Task: estimate the r²SCAN result for Sc2Ru2Si2C (space group C2/m, monoclinic).
Answer: states at the Fermi level 0.50 per eV per atom

Task: estimate the r²SCAN result for a (100)-oriented CoSi3P3 surface (space group P21, monoclinic) (outermost layer half a plane of Si, subsurface 2 P, Si and Si).
Answer: work function 5.03 eV